[r2SCAN+rVV10] monoclinic NbPb2K3S6 [C2/m, #12]: energy above hull = 42 meV/atom, cohesive energy = 4.00 eV/atom, density = 4.43 g/cm³, formation energy with spin-orbit coupling = -1.110 eV/atom
[r2SCAN] triclinic Hg2CuSrF8 [P-1, #2]: energy above hull = 40 meV/atom, cohesive energy = 3.43 eV/atom, density = 6.79 g/cm³, formation energy with spin-orbit coupling = -2.284 eV/atom
[r2SCAN+U] tetragonal MnCuTl2Cl6 [I4/m, #87]: energy above hull = 11 meV/atom, density = 5.04 g/cm³, formation energy with spin-orbit coupling = -1.157 eV/atom
[r2SCAN] In2WO6 [P2/c]: energy above hull = 22 meV/atom, cohesive energy = 5.35 eV/atom, density = 7.76 g/cm³, formation energy with spin-orbit coupling = -2.028 eV/atom
[r2SCAN] hexagonal ZnMnCaH6 [P63/mmc, #194]: energy above hull = 69 meV/atom, cohesive energy = 2.52 eV/atom, density = 3.58 g/cm³
[r2SCAN] Ba3Rh2WO9 [P63/mmc]: energy above hull = 0.0 meV/atom, cohesive energy = 5.72 eV/atom, density = 7.70 g/cm³, formation energy with spin-orbit coupling = -2.346 eV/atom
[r2SCAN] monoclinic USc2Mg3N6 [C2/m, #12]: energy above hull = 31 meV/atom, cohesive energy = 5.52 eV/atom, density = 5.81 g/cm³, formation energy with spin-orbit coupling = -1.593 eV/atom
[r2SCAN] FrCm(SO4)2 [P-3]: energy above hull = 8 meV/atom, density = 4.84 g/cm³, net moment = 0.00 μB per formula unit, formation energy with spin-orbit coupling = -2.161 eV/atom
[r2SCAN] monoclinic Nb2CaSr3O9 [P21/c, #14]: energy above hull = 0.0 meV/atom, cohesive energy = 6.30 eV/atom, density = 5.09 g/cm³
[r2SCAN+rVV10] rhombohedral Ac3CeNa4S8 [R-3m, #166]: energy above hull = 10 meV/atom, cohesive energy = 4.90 eV/atom, density = 4.61 g/cm³, formation energy with spin-orbit coupling = -2.090 eV/atom
[r2SCAN] scheelite-type silver pertechnetate [I41/a, #88]: energy above hull = 0.0 meV/atom, cohesive energy = 4.64 eV/atom, density = 5.52 g/cm³
[r2SCAN] cubic GaIrRuTi [F-43m, #216]: energy above hull = 0.0 meV/atom, cohesive energy = 6.12 eV/atom, density = 12.19 g/cm³, formation energy with spin-orbit coupling = -0.873 eV/atom
[r2SCAN+rVV10] triclinic CuC10N2H6I4Br2 [P-1, #2]: energy above hull = 308 meV/atom, cohesive energy = 4.48 eV/atom, density = 3.36 g/cm³, formation energy with spin-orbit coupling = 0.067 eV/atom
[r2SCAN+U] cubic MnSrRb2F6 [Fm-3m, #225]: energy above hull = 43 meV/atom, density = 3.97 g/cm³
[r2SCAN+rVV10] C13H13FO4S [P-1]: energy above hull = 243 meV/atom, cohesive energy = 4.87 eV/atom, density = 1.52 g/cm³
[r2SCAN] CsAg2AsO4 [I-42m]: energy above hull = 5 meV/atom, cohesive energy = 3.70 eV/atom, density = 6.02 g/cm³